First-principles data

## tetragonal Co4Mn2SbSn (space group #123)
GGA-PBE results
cell volume V (Z = 1): 108.0 Å³
volume per atom: 13.50 Å³

## orthorhombic Ga2Rh3Y (space group #74)
r²SCAN results
cell volume V (24 atoms): 403.0 Å³

## triclinic CuIn3Si2 (space group #2)
r²SCAN results
cell volume V: 1606 Å³
number of atoms in the cell: 72
volume per atom: 22.30 Å³

## tetragonal Ir3NbV2 (space group #123)
GGA-PBEsol results
cell volume V: 84.78 Å³
number of formula units Z: 1

## In3Al2N2As3 (space group Imm2)
PET-MAD-S 1.6+D3(BJ) (machine-learned potential) results
cell volume V: 400.2 Å³
number of atoms in the cell: 20
volume per atom: 20.01 Å³

## orthorhombic C4HfTaV2 (space group #65)
MS0 results
cell volume V (16 atoms): 166.4 Å³

## Co3NiCu2 (space group P4mm)
PET-OMat-S (machine-learned potential) results
cell volume V (Z = 1): 66.98 Å³

## antiperovskite Sr3SnO (space group Pm-3m)
HSE results
cell volume V (5 atoms): 136.3 Å³

## NbHSe2 (space group P63/mmc)
optB86b-vdW results
cell volume V (8 atoms): 136.3 Å³
volume per atom: 17.04 Å³

## orthorhombic CaCo2SiY (space group #44)
LDA results
cell volume V: 168.0 Å³
number of formula units Z: 2

## hexagonal CaHPZn (space group #186)
r²SCAN results
cell volume V (Z = 2): 133.2 Å³
volume per atom: 16.64 Å³

## orthorhombic AlOSc3 (space group #63)
r²SCAN+rVV10 results
cell volume V: 339.8 Å³
number of atoms in the cell: 20

## tetragonal NbW (space group #129)
r²SCAN+SOC results
cell volume V (8 atoms): 134.2 Å³

## tetragonal AsBrNaY (space group #123)
optB88-vdW results
cell volume V (4 atoms): 101.2 Å³
volume per atom: 25.31 Å³

## tetragonal Ca2HgNP (space group #123)
rVV10 results
cell volume V (Z = 1): 102.8 Å³

## tetragonal LaMg8 (space group #139)
r²SCAN results
cell volume V: 444.8 Å³
number of atoms in the cell: 18